* (111) cubic Pu₃Ga surface, 10.3 Å film: r2SCAN (remark: not the ground state; doubtful: it includes the strain energy of another functional's geometry) surface energy per unit area 1.10 J/m²
* (10-14) rhombohedral Sr₃(BO₃)₂ surface in #167: r2SCAN surface energy per unit area 0.75 J/m²
* TmHfN2 in P63/mmc, (10-11) surface: r2SCAN surface energy per unit area 1.97 J/m²
* (101) orthorhombic V₂Sb₂₄O₄₁ surface in #16: r2SCAN surface energy per unit area 0.24 J/m²
* RbYTe2 in P63/mmc, (10-11) surface: r²SCAN+rVV10 surface energy per unit area 0.53 J/m²
* (100) tetragonal Ba₅Bi₃O surface in #140, terminated by 2 Ba over Bi: r²SCAN+rVV10 surface energy per unit area 0.49 J/m²
* (11-20) rhombohedral NiCuAl₃ surface in #160, 5.5 Å film: HISS (remark: doubtful: it includes the strain energy of another functional's geometry) surface energy per unit area 1.46 J/m²
* (0001) rhombohedral TlAgO₂ surface in #166, terminated by half a layer of Ag over O: r2SCAN surface energy per unit area 1.06 J/m²
* (101) orthorhombic LuHf₂Pt₃Sn₂Bi surface in #44: r2SCAN (remark: may be polar) surface energy per unit area 1.57 J/m²
* (331) cubic ScZrPd₆ surface in #225: r2SCAN surface energy per unit area 2.00 J/m²
* (100) tetragonal AuCu₈ surface in #139, 11.6 Å film: r2SCAN surface energy per unit area 1.70 J/m²
* Sc5Co4Pd6Al4Sb in I-4, (310) surface: r2SCAN surface energy per unit area 1.59 J/m²